DFT-r2SCAN gives WAlSi [P3_212, no. 153] a ⟨q_Bader⟩(W) of -1.04 e, a ⟨q_Bader⟩(Al) of 1.90 e and a ⟨q_Bader⟩(Si) of -0.86 e.
r2SCAN+rVV10 gives TlGeS2 [Pnma, no. 62] a ⟨q_Bader⟩(Tl) of 0.64 e, a ⟨q_Bader⟩(Ge) of 1.11 e and a ⟨q_Bader⟩(S) of -0.87 e.
DFT-r2SCAN predicts that Y3CS2 [Immm, no. 71] has a ⟨q_Bader⟩(Y) of 1.82 e, a ⟨q_Bader⟩(C) of -2.33 e and a ⟨q_Bader⟩(S) of -1.56 e.
r2SCAN+rVV10 gives La4Te3S4 [C2/m] a ⟨q_Bader⟩(La) of 1.87 e, a ⟨q_Bader⟩(Te) of -0.82 e and a ⟨q_Bader⟩(S) of -1.26 e.
DFT-r2SCAN gives NaBiCd2F8 [I4/mmm] a ⟨q_Bader⟩(Na) of 0.91 e, a ⟨q_Bader⟩(Bi) of 2.27 e, a ⟨q_Bader⟩(Cd) of 1.53 e and a ⟨q_Bader⟩(F) of -0.78 e.
DFT-r2SCAN predicts that CoSi4 [I4/mmm, no. 139] has a ⟨q_Bader⟩(Co) of -0.93 e and a ⟨q_Bader⟩(Si) of 0.23 e.
DFT-r2SCAN predicts that Mg30CdZnO32 [P4/mmm, no. 123] has a ⟨q_Bader⟩(Mg) of 1.74 e, a ⟨q_Bader⟩(Cd) of 1.21 e, a ⟨q_Bader⟩(Zn) of 1.30 e and a ⟨q_Bader⟩(O) of -1.71 e.
DFT-r2SCAN predicts that Cu15Nb2V3Se20 [P-42m, no. 111] has a ⟨q_Bader⟩(Cu) of 0.38 e, a ⟨q_Bader⟩(Nb) of 1.54 e, a ⟨q_Bader⟩(V) of 1.36 e and a ⟨q_Bader⟩(Se) of -0.64 e.
r2SCAN+rVV10 gives K3Po2S [P-62m, no. 189] a ⟨q_Bader⟩(K) of 0.79 e, a ⟨q_Bader⟩(Po) of -0.78 e and a ⟨q_Bader⟩(S) of -0.82 e.
DFT-r2SCAN gives Y2ScNi [Pnma, no. 62] a ⟨q_Bader⟩(Ni) of -2.81 e.
r2SCAN+U gives Na2ScPuO6 [R-3, no. 148] a ⟨q_Bader⟩(Na) of 0.89 e, a ⟨q_Bader⟩(Sc) of 2.13 e, a ⟨q_Bader⟩(Pu) of 2.78 e and a ⟨q_Bader⟩(O) of -1.11 e.
r2SCAN+rVV10 predicts that LaAcI5 [P21/m] has a ⟨q_Bader⟩(La) of 1.62 e, a ⟨q_Bader⟩(Ac) of 1.81 e and a ⟨q_Bader⟩(I) of -0.69 e.